At the PET-OMAD-S (machine-learned potential) level, Ta2NbRu (P4/mmm) (-0.75% biaxial strain in the (100) plane) shows a lowest ω_opt(Γ) (< 0 if imaginary) of 116.0 cm^-1.
According to r²SCAN+rVV10 with HSE06 band edges, a substitutional magnesium impurity at the aluminum site in GaAl2Sb3 (Cc, #9) (Wyck. 4a, frac. coords. 0.0 0.42 1.0, most defect-favoring growth limit) has a formation energy with the Fermi level at midgap of 0.18 eV.
According to PBEsol+DMFT, the (110) surface of TiV2Mo (F-43m) (4.3 Å film) has a maximum PM-phase persistent d-shell moment of 0.749 Bohr magnetons, a largest instantaneous d-shell moment m_inst of 2.100 Bohr magnetons and a quasiparticle mass enhancement factor m*/mb of 1.391.
According to r²SCAN+rVV10, K2Cu2TiTe4 (C222, #21) has a formation energy relative to the convex hull of 0.0 meV atom⁻¹, an E_coh of 3.60 eV/atom, a mass density of 4.91 g cm⁻³ and a formation energy with SOC of -0.811 eV/atom.